Simulation summary

Sc4PdCu2Zn (R-3m) by r²SCAN → formation energy from the elements -0.46 eV/atom
BaMg2Au3 (Cmcm) by r²SCAN → formation energy from the elements -0.67 eV/atom
HfZrCN (P4/mmm) by r²SCAN → formation energy from the elements -1.61 eV/atom
KTlRuCl6 (C2) by r2SCAN+rVV10 → formation energy from the elements -1.21 eV/atom